DFT results

When ordered Hf0.8Zr0.2N (001) (I4/m) is calculated with the study of adsorption in HSE06+D4 (starting from r2SCAN's structures), the adsorption energy of H by HSE06+D4 is -0.66 eV.

We ran the study of adsorption in HSE06+D4 (starting from r2SCAN+rVV10's structures) on AgSbTe (100) (C2/m) and found that its adsorption energy of H by HSE06+D4 is 0.71 eV, its adsorption energy of Cl by HSE06+D4 is 0.02 eV and its adsorption energy of H less that of Cl by HSE06+D4 is 0.69 eV.

When Mg2ZnO3 (130) (Immm) is calculated with the study of adsorption in HSE06+D4 (starting from r2SCAN's structures), the adsorption energy of H by HSE06+D4 is 1.365 eV.

When Zr5GeSb3 (10-10) (P6_3/mcm) is calculated with the study of adsorption in HSE06+D4 (starting from r2SCAN's structures), the adsorption energy of H by HSE06+D4 is -1.19 eV, the adsorption energy of S by HSE06+D4 is -3.11 eV and the adsorption energy of H less that of S by HSE06+D4 is 1.92 eV.

When the (0001) surface of AlGeTe (R-3m) is calculated with the study of adsorption in HSE06+D4 (starting from r2SCAN+rVV10's structures) (remark: at this coverage), the adsorption energy of H by HSE06+D4 is 1.32 eV.